First-principles data

Ir2Se3 [R-3c] by DFT (r2SCAN) => net magnetic moment 0.00 μB per formula unit
AuCdAl [P4/nmm] by DFT (r2SCAN) => magnetic moment 0.00 μB/formula unit